PBEsol+DMFT gives tetragonal Ni2Pd2Co [I4mm, #107] a Sommerfeld parameter γ of 133.25 mJ/(mol K²).
DFT (r2SCAN) gives tetragonal Ru4SrB4 [P4_2/n, #86] an E above hull of 32 meV/atom, a cohesive energy Ec of 6.12 eV per atom, a total density of states (TDOS) at EF of 0.78 per eV per atom, a bare linear specific-heat coefficient γb of 16.47 mJ/(mol K²) and a mass per unit volume of 7.80 g cm⁻³.
PBEsol+DMFT gives HoCoC [P42/mmc] (at 2.5 GPa) a Sommerfeld parameter γ of 16.050 mJ/(mol K²).
DFT (r2SCAN) gives tetragonal PtRh2Ni [I-4m2, #119] an E above hull of 28 meV/atom, a cohesive energy Ec of 5.34 eV per atom, a total density of states (TDOS) at EF of 1.23 per eV per atom, a bare linear specific-heat coefficient γb of 11.60 mJ/(mol K²), a mass per unit volume of 14.17 g cm⁻³ and a ΔEf with SOC of -0.041 eV per atom.